Simulation summary

- melt-quenched amorphous NbO (atomic ratio Nb:O = 28.6:71.4), Ni_i defect, site-averaged: HSE (remark: this method failed its lab check; a learned potential made the glass; only 3 of 6 sites gave a value) effective Hubbard correlation energy U of the defect in the +2 charge state 2.04 eV
- amorphous Ta2O5, interstitial Au, mean over sites: HSE (remark: this method failed its lab check; a learned potential made the glass) effective Hubbard correlation energy U of the defect in the +2 charge state -0.49 eV, effective Hubbard correlation energy U of the defect in the +1 charge state 2.72 eV, effective Hubbard correlation energy U of the defect in the 0 charge state -0.94 eV
- melt-quenched amorphous InO (atomic ratio In:O = 40:60), Pt_In defect, site-averaged: HSE (remark: this method failed its lab check; a learned potential made the glass) effective Hubbard correlation energy U of the defect in the 0 charge state -0.53 eV
- amorphous HfAl2O5, Cu on Hf's site, mean over sites: HSE (remark: this method failed its lab check; a learned potential made the glass) effective Hubbard correlation energy U of the defect in the -2 charge state 2.26 eV
- amorphous SiO2, Re on Si's site, mean over sites: HSE (remark: this method failed its lab check; a learned potential made the glass; HSE06 spreads holes too much in silica) effective Hubbard correlation energy U of the defect in the +1 charge state 2.40 eV, effective Hubbard correlation energy U of the defect in the 0 charge state 1.96 eV
- melt-quenched amorphous TiO (atomic ratio Ti:O = 33.3:66.7), N_O defect, site-averaged: HSE (remark: this method failed its lab check; a learned potential made the glass) effective Hubbard correlation energy U of the defect in the 0 charge state -0.95 eV
- melt-quenched amorphous AlSiO (atomic ratio Al:Si:O = 25:12.5:62.5), Cr_Si defect, site-averaged: HSE (remark: this method failed its lab check; a learned potential made the glass; HSE06 spreads holes too much in silica; only 3 of 6 sites gave a value) effective Hubbard correlation energy U of the defect in the +1 charge state 1.19 eV
- melt-quenched amorphous AsSe (atomic ratio As:Se = 40:60), electrons trapped by the film itself, site-averaged: HSE (remark: this method missed its lab check; a learned potential made the glass) effective Hubbard correlation energy U of the defect in the -1 charge state -0.43 eV
- melt-quenched amorphous InGaZnO (atomic ratio In:Ga:Zn:O = 14.3:14.3:14.3:57.1), Te_In defect, site-averaged: HSE (remark: this method failed its lab check; a learned potential made the glass) effective Hubbard correlation energy U of the defect in the +2 charge state -0.93 eV, effective Hubbard correlation energy U of the defect in the +1 charge state 2.56 eV